When Fm-3m Au(100) on Pnma Sn2S3(001) is calculated with r²SCAN+rVV10, the shortest nearest-neighbor distance across the interface is 2.39 angstrom and the interfacial dipole energy is 0.36 eV.

We ran r²SCAN+rVV10 on I41/amd YSi2(103) on C2/c LaNbO4(010) and found that its shortest nearest-neighbor distance across the interface is 1.69 angstrom and its interfacial dipole energy is 0.97 eV.

We ran r²SCAN+rVV10 on BaPd(010)/FeSi(100) and found that its shortest nearest-neighbor distance across the interface is 2.72 angstrom and its interfacial dipole energy is -2.49 eV.

We ran r²SCAN+rVV10 on I4/mmm ZrH2(101) on I41/amd BaCu2O2(100) and found that its shortest nearest-neighbor distance across the interface is 2.02 angstrom and its interfacial dipole energy is 1.77 eV.

When Sn(101)/Sm2O2S(0001) is calculated with r²SCAN+rVV10, the shortest nearest-neighbor distance across the interface is 2.29 angstrom and the interfacial dipole energy is 0.99 eV.

We ran r²SCAN+rVV10 on cubic C(110)/SrZn2P2(0001) and found that its shortest nearest-neighbor distance across the interface is 1.96 angstrom.

We ran r²SCAN+rVV10 on YSi(010)/SnS2(0001) and found that its shortest nearest-neighbor distance across the interface is 2.57 angstrom and its interfacial dipole energy is -2.77 eV.

When Pbcn Mo2C(010) on P-3m1 MgO2H2(0001) is calculated with r²SCAN+rVV10, the shortest nearest-neighbor distance across the interface is 1.81 angstrom and the interfacial dipole energy is 3.43 eV.

When Ni2Si(100)/BaSiF6(10-10) is calculated with r²SCAN+rVV10, the shortest nearest-neighbor distance across the interface is 2.12 angstrom and the interfacial dipole energy is 0.983 eV.

When ZrSi2(010)/Ba3In2O6(001) is calculated with r²SCAN+rVV10, the shortest nearest-neighbor distance across the interface is 1.88 angstrom.

When CaAg(001)/LaTaO4(100) is calculated with r²SCAN+rVV10, the shortest nearest-neighbor distance across the interface is 2.29 angstrom and the interfacial dipole energy is 0.858 eV.

When NdPt2(100)/SrSnO3(101), lattice match 3 is calculated with r²SCAN+rVV10, the shortest nearest-neighbor distance across the interface is 2.35 angstrom and the interfacial dipole energy is -0.130 eV.

When Nb2Se3(10-1)/As2O5(101) is calculated with r²SCAN+rVV10, the shortest nearest-neighbor distance across the interface is 1.93 angstrom and the interfacial dipole energy is -2.20 eV.

When Ba2BiSbO6(01-12)/cubic CdSe(100), lattice match 3 is calculated with r²SCAN+rVV10, the shortest nearest-neighbor distance across the interface is 2.15 angstrom.

We ran r²SCAN+rVV10 on trigonal SiO2(10-10)/rhombohedral LaAlO3(11-20), lattice match 3 and found that its shortest nearest-neighbor distance across the interface is 1.59 angstrom.

When In(101)/Bi2Te3(0001) is calculated with r²SCAN+rVV10, the shortest nearest-neighbor distance across the interface is 3.16 angstrom.

We ran r²SCAN+rVV10 on Au(111)/SiO2(101) [P4_12_12] and found that its shortest nearest-neighbor distance across the interface is 2.28 angstrom and its interfacial dipole energy is -2.40 eV.

We ran r²SCAN+rVV10 on Pnnm CrB4(001) on F-43m BP(110) and found that its shortest nearest-neighbor distance across the interface is 1.76 angstrom and its interfacial dipole energy is -0.76 eV.

When TaB2(0001)/CuScO2(11-22) is calculated with r²SCAN+rVV10, the shortest nearest-neighbor distance across the interface is 1.91 angstrom and the interfacial dipole energy is 1.73 eV.

We ran r²SCAN+rVV10 on Mo2N(101)/YPtSb(110) and found that its shortest nearest-neighbor distance across the interface is 2.58 angstrom and its interfacial dipole energy is -0.0345 eV.

When SiO2(001) [P4_12_12]/PrNbO4(110) is calculated with r²SCAN+rVV10, the shortest nearest-neighbor distance across the interface is 1.66 angstrom.

When Cmcm YSi(111) on I4/mcm BaTe2(100) is calculated with r²SCAN+rVV10, the shortest nearest-neighbor distance across the interface is 2.59 angstrom and the interfacial dipole energy is -0.27 eV.

We ran r²SCAN+rVV10 on Co2B(101)/LiO(10-10) and found that its shortest nearest-neighbor distance across the interface is 1.75 angstrom and its interfacial dipole energy is 1.21 eV.

We ran r²SCAN+rVV10 on P6/mmm NbAu2(10-11) on Fm-3m CaO(100) and found that its shortest nearest-neighbor distance across the interface is 2.00 angstrom and its interfacial dipole energy is 2.80 eV.

When Cu3NbS4(110)/NaCl(110), lattice match 2 is calculated with r²SCAN+rVV10, the shortest nearest-neighbor distance across the interface is 2.20 angstrom.

We ran r²SCAN+rVV10 on Au(111)/CuAlS2(101) and found that its shortest nearest-neighbor distance across the interface is 2.43 angstrom and its interfacial dipole energy is 0.191 eV.

When TiSb2(101)/Bi2O3(010) is calculated with r²SCAN+rVV10, the shortest nearest-neighbor distance across the interface is 1.73 angstrom and the interfacial dipole energy is 1.12 eV.

When Co2AlSi2(01-11)/CuGaSe2(110) is calculated with r²SCAN+rVV10, the shortest nearest-neighbor distance across the interface is 2.34 angstrom and the interfacial dipole energy is -0.08 eV.

When Bi(0001)/MoSe2(0001) is calculated with r²SCAN+rVV10, the shortest nearest-neighbor distance across the interface is 3.48 angstrom and the interfacial dipole energy is -0.42 eV.

When Fm-3m Pd(100) on P4/nmm AgLaOS(102) is calculated with r²SCAN+rVV10, the shortest nearest-neighbor distance across the interface is 2.07 angstrom and the interfacial dipole energy is 1.00 eV.

When Ca(100)/cubic CsPbBr3(100) is calculated with r²SCAN+rVV10, the shortest nearest-neighbor distance across the interface is 2.76 angstrom.

When SiO2(001) [P4_32_12]/AlGaN2(100) [wurtzite (11-20)] is calculated with r²SCAN+rVV10, the shortest nearest-neighbor distance across the interface is 1.72 angstrom.